Calculated properties

With PET-OMat-S (machine-learned potential), we obtain for CrAg2 in I4/mmm, #139 a mean atomic volume of 17 Å³ per atom. Calculations on Zr2AuAg in Cmmm with r2SCAN+rVV10 yield an electronic DOS in a window of about ±0.2 eV centered on the Fermi energy of 0.981 states/eV per atom and a ⟨vF⟩ of 5.210 10⁵ m/s. With hybrid DFT (HSE06), we obtain for C16H18O2 in Fdd2, #43 a theoretical minimum vertical gap between the valence and conduction bands of 4.33 eV and a theoretical E_gap with SO coupling of 4.30 eV. Calculations on Ti5In2 in C2/m with DFT (r2SCAN) yield a largest atomic magnetic moment of 0.87 μ_B, a volume magnetization μ0M of 0.00 T and an absolute value of the spin polarization at EF of 0.00 %. With DFT (r2SCAN), we obtain for CoPd2Se2 in Ibam a resistivity × MFP, worst axis of 30.9 ×10⁻¹⁶ Ω m². Calculations on Ba4ScRe2O12 in R-3m, #166 with DFT (r2SCAN) yield a theoretical E_gap with SO coupling of 0.00 eV. Calculations on ordered Cs0.5K0.5BF4 in R-3m, #166 with DFT (r2SCAN) yield an electron band mass of 0.57 mₑ. With DFT (r2SCAN), we obtain for SrRhGeSi2 in I4mm, #107 an imaginary dielectric function ε2 (interband only) at 0.5 eV of 79, an imaginary dielectric function ε2 (interband only) at 0.75 eV of 63, an imaginary dielectric function ε2 (interband only) at 1 eV of 49, an imaginary dielectric function ε2 (interband only) at 1.25 eV of 41, an imaginary dielectric function ε2 (interband only) at 1.5 eV of 28 and an imaginary dielectric function ε2 (interband only) at 2 eV of 11. Calculations on C14H24CoN2O15As4 in C2/c, #15 with optB88-vdW+U yield a magnetic moment per atom of 0.1 μ_B/atom. With DFT (r2SCAN), we obtain for Nb3Mn2Ru in P4/mmm, #123 (remark: metallic, and in good metals electrons carry most of the heat) a bulk/shear modulus ratio of 2.52, a longitudinal wave speed cL of 6.30 km s⁻¹, a shear sound velocity of 3.21 km s⁻¹, an average elastic wave velocity vm of 3.60 km s⁻¹, a Debye temperature of 437 K and a κ_min of 1.2 W/(m·K). With DFT (r2SCAN), we obtain for FeNi4Al5 in P4/mmm, #123 a ⟨q_Bader⟩(Fe) of -1.36 e, a ⟨q_Bader⟩(Ni) of -1.90 e and a ⟨q_Bader⟩(Al) of 1.79 e. Calculations on ScMgCo in Cmcm with DFT (r2SCAN) yield a second-order elastic constant C11 of 98.8 GPa, a second-order elastic constant C12 of 32.5 GPa, a second-order elastic constant C13 of 58.8 GPa, a second-order elastic constant C22 of 84.4 GPa, a second-order elastic constant C23 of 46.8 GPa and a second-order elastic constant C33 of 94.0 GPa. With DFT (r2SCAN), we obtain for titanium substitution for nickel at the NiGe(010)/Ge(001) interface (1.55×10¹⁴ per cm²) (remark: an idealized interface; this method failed its lab check) a relative energy when substituting for Ge in the bulk-like region of Ge (main interface site = 0) of 2.35 eV, an energy at the Ni site in the second atomic layer of NiGe relative to the main interface site of 0.00 eV, an energy on the Ni site in the third NiGe atomic layer relative to the main interface site of 0.71 eV, an E(Ni site, bulk NiGe) − E(main interface site) of 0.85 eV and an E(Ge site, bulk NiGe) − E(main interface site) of 0.75 eV. Calculations on ScCu2Zn in Fm-3m, #225 with DFT (r2SCAN) yield a modulus of rigidity of 33.6 GPa, a Young's modulus (Y) of 91.7 GPa, a Poisson's ratio σ of 0.36, a volumetric mass density of 6.85 g/cm^3, a bulk modulus under hydrostatic loading of 112 GPa and an A^U of 0.76. Calculations on Li as an interstitial at the interface of Ge on Si(111) (1.95×10¹⁴ per cm²) with hybrid DFT (HSE06) yield an energy of an interstitial in bulk Si relative to the main interface site of -0.05 eV, an E(interstitial at interface) − E(main interface site) of 0.00 eV and an energy of an interstitial in bulk Ge relative to the main interface site of 0.10 eV. With MACE-MPA-0 (machine-learned potential), we obtain for Hf4O in Pm-3m, #221 a softest optical mode frequency at q = 0 (negative if unstable) of 79.96 cm-1. Calculations on Ti5NbMn6 in Immm, #71 with DFT (r2SCAN) yield a Drude plasma frequency of 4.83 eV, a vF,rms of 4.02 ×10⁵ m/s, a ρ0λ product of 9.29 ×10⁻¹⁶ Ω m², a minimum unscreened plasma frequency of 4.53 eV, a maximum plasma energy ħω_p of 5.25 eV and a ρλ product along the best axis of 7.64 ×10⁻¹⁶ Ω m². Calculations on Y2PdMn3Sn4 in P-4m2 (on the lattice of Y2PdMn3Ga4) with AM05 yield an electronic DOS in a window of about ±0.2 eV centered on the Fermi energy of 1.236 states/eV per atom, a degree of spin polarisation around EF of -56.49 % and a highest spin moment of any atom of 3.178 μ_B. With DFT (r2SCAN), we obtain for the (110) surface of Cu2GaSe2S in Cc, #9 (terminated by half a layer of Se over Cu) a γ_avg of 0.56 J m-2 and an average tensile surface stress (τ11 + τ22)/2 of 0.0 N/m. With hybrid DFT (HSE06), we obtain for Au7In2Ga2 in C2/m, #12 (-1.5% biaxial strain in the (001) plane) (remark: doubtful) a total energy per atom referenced to zero strain of 3.006 meV atom⁻¹. With r2SCAN+rVV10, we obtain for CsSr2Br5 in Immm, #71 a ΔEf of -2.3 eV/atom. Calculations on a Cl interstitial in HfO glass (atomic ratio Hf:O = 33.3:66.7) (mean over sites, Fermi level at the valence band's top, against Cl2 molecules) with DFT (r2SCAN) (remark: the same calculation in HSE06 failed its lab check; a learned potential made the glass) yield a ΔHf of the defect, charge state +1 of 0.64 eV, a ΔHf of the defect, charge state 0 of 1.75 eV and a ΔHf of the defect, charge state -1 of 2.25 eV. With DFT (LDA), we obtain for Ti2Co3NiSiGe3 in P1, #1 an electronic DOS in a window of about ±0.2 eV centered on the Fermi energy of 0.792 states/eV per atom. With r2SCAN+U shifted to the HSE06 gap, we obtain for NaLi2MnO4 in Pmn21 a static refractive index n(0) of 1.87, an electronic dielectric constant of 3.49, a 589 nm refractive index of 1.93, a double refraction at long wavelengths of 0.010, a 589 nm birefringence of 0.013 and an Abbe's number of 19.